Calculated properties

Calculations on MgIrGa [P-6m2] with r²SCAN yield a states at the Fermi level of 0.29 per eV per atom.
With r²SCAN, we obtain for Sc₂S [Pnma] a states at the Fermi level of 0.66 per eV per atom.
Calculations on Ba2GaAmSe5 [P-1] with r²SCAN+rVV10 yield a states at the Fermi level of 0.21 per eV per atom.
Calculations on ScNiIn₂ [I4/mmm] with r²SCAN yield a states at the Fermi level of 0.66 per eV per atom.
With r²SCAN, we obtain for NbMn₃B₂ [P6/mmm] a states at the Fermi level of 0.52 per eV per atom.
With r²SCAN, we obtain for Sr₂Rh₅Ga₄ [Fmmm] a states at the Fermi level of 0.47 per eV per atom.
Calculations on HfZr6In5 [P2/m] with r²SCAN yield a states at the Fermi level of 0.80 per eV per atom.
Calculations on Sc₂AgSn [Fm-3m] with r²SCAN yield a states at the Fermi level of 0.49 per eV per atom.